DFT results

| formula | space group | functional | result |
|---|---|---|---|
| orthorhombic RuScZr2 | Imm2, orthorhombic | r2SCAN | conventional cell volume 161.4 Å³; number of atoms in the cell 8; volume per atom 20.18 Å³ |
| cubic LiO | Fm-3m, cubic | MACE-MPA-0 (machine-learned potential) | conventional cell volume (8 atoms) 67.84 Å³; volume per atom 8.480 Å³ |
| orthorhombic B2HfMo | Amm2, orthorhombic | PET-OMAD-S (machine-learned potential) | conventional cell volume 90.03 Å³; number of atoms in the cell 8 |
| tetragonal InPS4 | I-4, tetragonal | r2SCAN | conventional cell volume (Z = 2) 300.4 Å³ |
| Cs2SnCl4I2 | I4/mmm | LDA | conventional cell volume (Z = 2) 572.6 Å³ |
| Sc3Ga2N5 | C2/m | PET-OMat-S (machine-learned potential) | conventional cell volume 218.8 Å³; number of atoms in the cell 20; volume per atom 10.94 Å³ |
| monoclinic AgAu2Cu2 | C2/c, monoclinic | BEEF-vdW | conventional cell volume (20 atoms) 324.2 Å³; volume per atom 16.21 Å³ |
| rhombohedral As4GaIn4P | R3m, rhombohedral | PBEsol | conventional cell volume (hexagonal axes) 796.4 Å³; number of atoms in the cell 30 |
| orthorhombic Br4Ge3P4Zn3 | Imm2, orthorhombic | PBE | conventional cell volume (28 atoms) 689.5 Å³ |
| orthorhombic BaCo2O4 | P212121, orthorhombic | r2SCAN+U | conventional cell volume (Z = 4) 432.9 Å³; volume per atom 15.46 Å³ |
| NiAs-type MgTe | P63/mmc | AM05 | conventional cell volume (Z = 2) 103.6 Å³ |
| tetragonal Al2AsCu3P12Si5Zn | I-4, tetragonal | r2SCAN | conventional cell volume 889.9 Å³; number of formula units Z 2; volume per atom 18.54 Å³ |
| epsilon-Au3In | - | r2SCAN+SOC | conventional cell volume 145.9 Å³; number of atoms in the cell 8 |
| tetragonal C3NiP4 | I-42m, tetragonal | PBEsol | conventional cell volume (16 atoms) 179.3 Å³ |
| tetragonal Ge2Rh | I4/mcm, tetragonal | r2SCAN | conventional cell volume (Z = 4) 188.2 Å³ |
| tetragonal FeLuSi | P4/nmm, tetragonal | GAM | conventional cell volume (6 atoms) 97.61 Å³; volume per atom 16.27 Å³ |
| rhombohedral Ge2SSe | R-3m, rhombohedral | r2SCAN | conventional cell volume (hexagonal axes) 250.4 Å³; number of formula units Z 3 |
| tetragonal In2O5SeSr3 | P4/mmm, tetragonal | SevenNet-0 (machine-learned potential) | conventional cell volume 199.1 Å³; number of atoms in the cell 11 |
| trigonal BaO6Sb2 | P-31m, trigonal | AM05 | conventional cell volume (9 atoms) 146.5 Å³ |
| orthorhombic Na2O4U | Pbam, orthorhombic | r2SCAN | conventional cell volume (Z = 2) 193.4 Å³; volume per atom 13.82 Å³ |
| cubic Al2W | Fm-3m, cubic | PET-MAD-S 1.6 (machine-learned potential) | conventional cell volume 221.4 Å³; number of formula units Z 4 |
| monoclinic GeRu2Si | P21, monoclinic | PET-OMAD-S (machine-learned potential) | conventional cell volume 107.7 Å³; number of formula units Z 2 |
| wurtzite CdO | P63mc, hexagonal | CHGNet 0.3.0 (machine-learned potential) | conventional cell volume (Z = 2) 68.40 Å³ |
| monoclinic Ga2InP2Sb | Cm, monoclinic | SG4 | conventional cell volume 586.2 Å³; number of atoms in the cell 24 |
| cubic InLi2Rh | F-43m, cubic | PBEsol | conventional cell volume 241.2 Å³; number of formula units Z 4 |
| trigonal AsAu2K10P3 | P3m1, trigonal | PET-OMAD-S (machine-learned potential) | conventional cell volume 513.9 Å³; number of atoms in the cell 16 |
| orthorhombic BeCu2Se4Si | Amm2, orthorhombic | r2SCAN | conventional cell volume 316.7 Å³; number of formula units Z 2; volume per atom 19.79 Å³ |
| monoclinic Al4Cu2Y3 | C2/m, monoclinic | r2SCAN | conventional cell volume 364.1 Å³; number of formula units Z 2 |
| Au4Ag5Sb3 | P3m1 | PET-OMat-S (machine-learned potential) | conventional cell volume (Z = 1) 242.7 Å³ |
| monoclinic ClP8 | C2/m, monoclinic | r2SCAN+rVV10 | conventional cell volume 742.0 Å³; number of atoms in the cell 36 |
| tetragonal NiRhRu | I4mm, tetragonal | SevenNet-0 (machine-learned potential) | conventional cell volume (6 atoms) 77.28 Å³ |
| NaK3ZrSe2S2 | Cmm2 | vdW-DF-cx | conventional cell volume (Z = 2) 911.8 Å³; volume per atom 50.66 Å³ |